First-principles data

* Ni₉Nb₂La (space group R3̄m): r²SCAN formation energy relative to the convex hull 89 meV/atom, cohesive energy of the solid 5.08 eV/atom, DOS at the Fermi level 0.71 per eV per atom, bare electronic specific heat coefficient γ 20.0 mJ/(mol K²), density 8.93 g/cc
* Al₁₂Pd₆La (space group R3̄m): r²SCAN formation energy relative to the convex hull 99 meV/atom, cohesive energy of the solid 4.42 eV/atom, DOS at the Fermi level 0.32 per eV per atom, bare electronic specific heat coefficient γ 14.2 mJ/(mol K²), density 5.65 g/cc
* Sc5Ti3N8 (space group R-3m): r²SCAN phonon entropy at 50 K 3 J/(mol K), phonon entropy at 100 K 30 J/(mol K), phonon entropy at 200 K 130 J/(mol K), phonon entropy at 298 K 234 J/(mol K), phonon entropy at 600 K 469 J/(mol K), phonon entropy at 1000 K 662 J/(mol K)
* InBiS₂ (space group P2₁/m): r2SCAN+rVV10 formation energy relative to the convex hull 23 meV/atom, cohesive energy of the solid 3.39 eV/atom, DOS at the Fermi level 0.01 per eV per atom, bare electronic specific heat coefficient γ 0.08 mJ/(mol K²), density 6.10 g/cc, energy of formation including the spin-orbit interaction -0.536 eV/atom
* a-Ti₀.₄₉Ta₀.₂₃Ge₀.₂Nb₀.₀₈O₂.₁₅₅: r2SCAN+rVV10 (remark: a learned potential made the glass) phonon entropy at 300 K 2.25 k_B per atom, ZPE 74.6 meV/atom
* CoMoAs (space group Pnma): r²SCAN formation energy relative to the convex hull 94 meV/atom, cohesive energy of the solid 4.53 eV/atom, DOS at the Fermi level 0.27 per eV per atom, bare electronic specific heat coefficient γ 1.92 mJ/(mol K²), density 9.58 g/cc
* ordered Hf₀.₅Ti₀.₅O₂ (space group P1): r²SCAN phonon entropy at 50 K 3.3 J/(mol K), phonon entropy at 100 K 12.3 J/(mol K), phonon entropy at 200 K 34.2 J/(mol K), phonon entropy at 298 K 54.3 J/(mol K), phonon entropy at 600 K 98.7 J/(mol K), phonon entropy at 1000 K 135.0 J/(mol K)
* CuPdTeO6 (space group C2/c): r²SCAN CV at 50 K 20.7 J/(mol K), CV at 100 K 59.4 J/(mol K), CV at 200 K 124.2 J/(mol K), CV at 298 K 163.8 J/(mol K), CV at 600 K 205.2 J/(mol K), CV at 1000 K 216.9 J/(mol K)